- trigonal AgPd2Mg7 (space group P3m1): r2SCAN meta-GGA V_zz(Ag) 3.83 ×10²¹ V/m², EFG asymmetry parameter η at the Ag site 0.00
- triclinic C11H12O5S (space group P-1): r2SCAN+rVV10 V_zz(S) -1.82 ×10²¹ V/m², EFG asymmetry parameter η at the S site 0.26, magnitude of the S quadrupole coupling constant 3.06 MHz, position of the highest-frequency peak in the sulfur NQR spectrum 1.55 MHz
- rhombohedral Sb4Te2Se (space group R-3m): r2SCAN+rVV10 V_zz(Se) 2.44 ×10²¹ V/m², EFG asymmetry parameter η at the Se site 0.00
- triclinic C26H18Cl6N2O2 (space group P-1): r2SCAN+rVV10 V_zz(O) 13.5 ×10²¹ V/m², EFG asymmetry parameter η at the O site 0.10, magnitude of the O quadrupole coupling constant 8.37 MHz, position of the highest-frequency peak in the oxygen NQR spectrum 2.51 MHz, V_zz(N) -7.79 ×10²¹ V/m², EFG asymmetry parameter η at the N site 0.03
- triclinic InAuRb2Br6 (space group P1): r2SCAN+rVV10 V_zz(In) 7.22 ×10²¹ V/m², EFG asymmetry parameter η at the In site 0.69, magnitude of the In quadrupole coupling constant 135 MHz, position of the highest-frequency peak in the indium NQR spectrum 21.6 MHz
- tetragonal InPt6Hf (space group P4/mmm): r2SCAN meta-GGA V_zz(Hf) -1.66 ×10²¹ V/m², EFG asymmetry parameter η at the Hf site 0.00, magnitude of the Hf quadrupole coupling constant 135 MHz, position of the highest-frequency peak in the hafnium NQR spectrum 28.9 MHz, V_zz(In) 1.83 ×10²¹ V/m², EFG asymmetry parameter η at the In site 0.00
- orthorhombic ZnAuLa4 (space group Pnma): r2SCAN meta-GGA V_zz(Zn) 2.60 ×10²¹ V/m², EFG asymmetry parameter η at the Zn site 0.60, magnitude of the Zn quadrupole coupling constant 7.67 MHz, position of the highest-frequency peak in the zinc NQR spectrum 2.17 MHz
- tetragonal Au2ScCa (space group P4/mmm): r2SCAN meta-GGA V_zz(Ca) -1.83 ×10²¹ V/m², EFG asymmetry parameter η at the Ca site 0.00, magnitude of the Ca quadrupole coupling constant 1.81 MHz, position of the highest-frequency peak in the calcium NQR spectrum 0.387 MHz, V_zz(Sc) 0.89 ×10²¹ V/m², EFG asymmetry parameter η at the Sc site 0.00
- triclinic C5H11F4N2P (space group P-1): r2SCAN+rVV10 V_zz(P) -11.9 ×10²¹ V/m², EFG asymmetry parameter η at the P site 0.01
- rhombohedral Ba2SrAs2O8 (space group R-3m): r2SCAN meta-GGA V_zz(Ba) -11.1 ×10²¹ V/m², EFG asymmetry parameter η at the Ba site 0.00, magnitude of the Ba quadrupole coupling constant 63.4 MHz, position of the highest-frequency peak in the barium NQR spectrum 31.7 MHz, V_zz(Sr) -9.63 ×10²¹ V/m², EFG asymmetry parameter η at the Sr site 0.00
- tetragonal BiLaSe (space group P4/nmm): r2SCAN+rVV10 V_zz(La) -1.33 ×10²¹ V/m², EFG asymmetry parameter η at the La site 0.00, magnitude of the La quadrupole coupling constant 6.62 MHz, position of the highest-frequency peak in the lanthanum NQR spectrum 1.42 MHz, V_zz(Bi) -92.0 ×10²¹ V/m², EFG asymmetry parameter η at the Bi site 0.00
- FeGeAsO (space group P4/nmm): r2SCAN+rVV10 V_zz(As) -4.92 ×10²¹ V/m², EFG asymmetry parameter η at the As site 0.13, magnitude of the As quadrupole coupling constant 37.0 MHz, position of the highest-frequency peak in the arsenic NQR spectrum 18.6 MHz, V_zz(O) -4.46 ×10²¹ V/m², EFG asymmetry parameter η at the O site 0.15
- cubic Ag3Na4CsF12 (space group Im-3): r2SCAN meta-GGA V_zz(Cs) 0.00 ×10²¹ V/m², V_zz(Na) 0.64 ×10²¹ V/m², EFG asymmetry parameter η at the Na site 0.00, magnitude of the Na quadrupole coupling constant 1.61 MHz, position of the highest-frequency peak in the sodium NQR spectrum 0.803 MHz, V_zz(Ag) -9.97 ×10²¹ V/m²
- LaScCo10 (space group Pmmm): r2SCAN meta-GGA V_zz(La) -9.55 ×10²¹ V/m², EFG asymmetry parameter η at the La site 1, magnitude of the La quadrupole coupling constant 47.6 MHz, position of the highest-frequency peak in the lanthanum NQR spectrum 9.10 MHz, V_zz(Sc) 4.52 ×10²¹ V/m², EFG asymmetry parameter η at the Sc site 0.22
- triclinic C12H14N2O7S (space group P-1): r2SCAN+rVV10 V_zz(S) 2.05 ×10²¹ V/m², EFG asymmetry parameter η at the S site 0.84, magnitude of the S quadrupole coupling constant 3.45 MHz, position of the highest-frequency peak in the sulfur NQR spectrum 1.91 MHz
- Mn2Ir6B (space group Fm-3m): r2SCAN meta-GGA V_zz(Mn) -0.55 ×10²¹ V/m², EFG asymmetry parameter η at the Mn site 0.00, magnitude of the Mn quadrupole coupling constant 4.38 MHz, position of the highest-frequency peak in the manganese NQR spectrum 1.31 MHz, V_zz(B) 0.02 ×10²¹ V/m²
- hexagonal Sn3RhRu2Sc3 (space group P-62m): r2SCAN meta-GGA V_zz(Sc) 1.68 ×10²¹ V/m², EFG asymmetry parameter η at the Sc site 0.10, magnitude of the Sc quadrupole coupling constant 8.93 MHz, position of the highest-frequency peak in the scandium NQR spectrum 1.91 MHz, V_zz(Ru) 9.76 ×10²¹ V/m², EFG asymmetry parameter η at the Ru site 0.00
- triclinic C18H16FN (space group P-1): r2SCAN+rVV10 V_zz(N) -10.0 ×10²¹ V/m², EFG asymmetry parameter η at the N site 0.11, magnitude of the N quadrupole coupling constant 4.95 MHz, position of the highest-frequency peak in the nitrogen NQR spectrum 3.84 MHz, V_zz(F) 27.3 ×10²¹ V/m², EFG asymmetry parameter η at the F site 0.17
- monoclinic IrCa3Sr (space group C2/m): r2SCAN meta-GGA V_zz(Sr) -4.12 ×10²¹ V/m², EFG asymmetry parameter η at the Sr site 0.04, magnitude of the Sr quadrupole coupling constant 30.4 MHz, position of the highest-frequency peak in the strontium NQR spectrum 5.06 MHz
- Sr3ErRhO6 (space group R-3c): r2SCAN meta-GGA V_zz(Sr) 4.37 ×10²¹ V/m², EFG asymmetry parameter η at the Sr site 0.31, magnitude of the Sr quadrupole coupling constant 32.2 MHz, position of the highest-frequency peak in the strontium NQR spectrum 5.33 MHz, V_zz(Rh) 3.08 ×10²¹ V/m², EFG asymmetry parameter η at the Rh site 0.00
- orthorhombic Zn6Au6Sr (space group Immm): r2SCAN meta-GGA V_zz(Sr) -1.05 ×10²¹ V/m², EFG asymmetry parameter η at the Sr site 0.77, magnitude of the Sr quadrupole coupling constant 7.77 MHz, position of the highest-frequency peak in the strontium NQR spectrum 1.23 MHz
- hexagonal DyCsS2 (space group P63/mmc): r2SCAN+rVV10 V_zz(Cs) -18.4 ×10²¹ V/m², EFG asymmetry parameter η at the Cs site 0.00, magnitude of the Cs quadrupole coupling constant 1.53 MHz, position of the highest-frequency peak in the cesium NQR spectrum 0.327 MHz
- monoclinic Ga2PdLa2 (space group C2/m): r2SCAN meta-GGA V_zz(Pd) 15.2 ×10²¹ V/m², EFG asymmetry parameter η at the Pd site 0.17, magnitude of the Pd quadrupole coupling constant 243 MHz, position of the highest-frequency peak in the palladium NQR spectrum 72.5 MHz
- tetragonal Pd2BiO4 (space group I41/a): r2SCAN meta-GGA V_zz(Bi) 16.1 ×10²¹ V/m², EFG asymmetry parameter η at the Bi site 0.00, magnitude of the Bi quadrupole coupling constant 164 MHz, position of the highest-frequency peak in the bismuth NQR spectrum 27.4 MHz, V_zz(O) -4.57 ×10²¹ V/m², EFG asymmetry parameter η at the O site 0.83
- BaTm2CoO5 (space group Pnma): r2SCAN+U V_zz(Ba) 10.3 ×10²¹ V/m², EFG asymmetry parameter η at the Ba site 0.18, magnitude of the Ba quadrupole coupling constant 58.8 MHz, position of the highest-frequency peak in the barium NQR spectrum 29.5 MHz, V_zz(Co) 10.1 ×10²¹ V/m², EFG asymmetry parameter η at the Co site 0.51
- YZr4Co5 (space group P4/mmm): r2SCAN meta-GGA V_zz(Y) -5.71 ×10²¹ V/m², EFG asymmetry parameter η at the Y site 0.00
- orthorhombic ZrMnCs2Se4 (space group Fddd): r2SCAN+rVV10 V_zz(Se) 7.38 ×10²¹ V/m², EFG asymmetry parameter η at the Se site 0.55
- rhombohedral SnPd4Mg2Sb (space group R-3m): r2SCAN meta-GGA V_zz(Mg) 0.04 ×10²¹ V/m², V_zz(Sn) -0.79 ×10²¹ V/m², EFG asymmetry parameter η at the Sn site 0.00, V_zz(Sb) 1.47 ×10²¹ V/m², EFG asymmetry parameter η at the Sb site 0.00, magnitude of the Sb quadrupole coupling constant 19.3 MHz
- triclinic PdAgCl2F4 (space group P-1): r2SCAN meta-GGA V_zz(Ag) 11.2 ×10²¹ V/m², EFG asymmetry parameter η at the Ag site 0.77, V_zz(Cl) -21.4 ×10²¹ V/m², EFG asymmetry parameter η at the Cl site 0.99, magnitude of the Cl quadrupole coupling constant 42.3 MHz, position of the highest-frequency peak in the chlorine NQR spectrum 24.4 MHz
- hexagonal MnTiP (space group P-62m): r2SCAN meta-GGA V_zz(Ti) -2.09 ×10²¹ V/m², EFG asymmetry parameter η at the Ti site 0.54, magnitude of the Ti quadrupole coupling constant 12.5 MHz, position of the highest-frequency peak in the titanium NQR spectrum 2.59 MHz, V_zz(Mn) -0.82 ×10²¹ V/m², EFG asymmetry parameter η at the Mn site 0.02
- BaZnF4 (space group I41/a): r2SCAN meta-GGA V_zz(Ba) -4.63 ×10²¹ V/m², EFG asymmetry parameter η at the Ba site 0.00, magnitude of the Ba quadrupole coupling constant 26.4 MHz, position of the highest-frequency peak in the barium NQR spectrum 13.2 MHz, V_zz(Zn) 2.36 ×10²¹ V/m², EFG asymmetry parameter η at the Zn site 0.00
- monoclinic Ba2GeF8 (space group C2/m): r2SCAN meta-GGA V_zz(Ba) -13.7 ×10²¹ V/m², EFG asymmetry parameter η at the Ba site 0.46, magnitude of the Ba quadrupole coupling constant 78.2 MHz, position of the highest-frequency peak in the barium NQR spectrum 40.5 MHz, V_zz(Ge) 1.73 ×10²¹ V/m², EFG asymmetry parameter η at the Ge site 0.58